First-principles data

When CaLaFeTiO₆ (F4̄3m, #216) is calculated with DFT-r2SCAN (remark: another spin order may be lower), the total magnetic moment is 5.0 μB/formula unit. When Au₃ZnAl₃ (R3c, #161) is calculated with DFT-PBE, the net magnetic moment per f.u. is 0.00 μB. We ran DFT-PBEsol on Cs₂HfTiBr₆ (P3̄m1, #164) (remark: another spin order may be lower) and found that its magnetic moment is 1.96 μB/formula unit. When SrPd₂Zn₂ (I4/mmm, #139) is calculated with DFT-PBEsol, the total spin moment is 0.00 μB per formula unit. When Co₄Pd₄PtNi₄ (I4/m, #87) is calculated with DFT-r2SCAN (remark: another spin order may be lower), the total spin moment per formula unit is 12.70 μB. We ran r2SCAN+D4 on BiBrCl₂ (C2/m, #12) and found that its magnetic moment per formula unit is 0.00 μB. When FeNb2O6 (Pbcn) is calculated with DFT-r2SCAN (remark: the magnetic order is undecided), the total magnetic moment is 4.00 μB/formula unit. We ran DFT-HSE06 on CaMnO2 (I41/amd) and found that its total spin moment is 0.00 μB per formula unit. We ran DFT-PBE on NaBeP (P4/nmm) and found that its magnetic moment per formula unit is 0.00 μB. We ran r2SCAN+U on AgV₂O₆ (P1̄, #2) and found that its net moment per formula unit is 0.00 μB. We ran DFT-PBEsol on L10 MnNi (P4/mmm) and found that its total spin moment is 0.00 μB/formula unit. We ran DFT-HSE06 on Co4HfGa3 (Im-3m) (remark: another spin order may be lower) and found that its magnetic moment is 4.45 μB/formula unit. We ran PBEsol+SOC on CoPt₃Ni₂ (C2/m, #12) (remark: another spin order may be lower) and found that its net magnetisation is 4.10 μB per formula unit. When Ge₂FeTaO₆ (P4/mmm, #123) is calculated with DFT-PBE (remark: another spin order may be lower), the net moment is 2.39 μB/formula unit. We ran DFT-r2SCAN on Na₂ZrI₆ (P3̄1m, #162) and found that its net moment is 0.00 μB/formula unit. When MgVS2 (R-3m) is calculated with DFT-HSE06, the total spin moment per formula unit is 0.00 μB. We ran HSEsol on lacunar spinel AlV₄S₈ (F4̄3m, #216) and found that its net magnetisation is 7.00 μB per formula unit. We ran DFT-r2SCAN on Ba₂InI₃F₂ (I4/mmm, #139) and found that its magnetic moment per formula unit is 0.00 μB. When HfNi4Ge2 (P42/mnm) is calculated with DFT-PBE, the total spin moment is 0.00 μB/formula unit. We ran DFT-PBE on Ta₂W₅Ru (P4/mmm, #123) and found that its magnetic moment is 0.00 μB per formula unit. We ran DFT-HSE06 on Pd₂CoSn (F4̄3m, #216) (remark: another spin order may be lower) and found that its total magnetic moment is 1.87 μB per formula unit. We ran DFT-PBE on LaCuZnP₂ (P3m1, #156) and found that its net moment per formula unit is 0.00 μB. When Hf₃VRu₈Ge₄ (Pm3̄m, #221) is calculated with DFT-PBEsol, the net moment per formula unit is 0.97 μB. When HgV2S4 (Fd-3m) is calculated with DFT-r2SCAN (remark: another spin order may be lower), the magnetic moment per formula unit is 3.99 μB.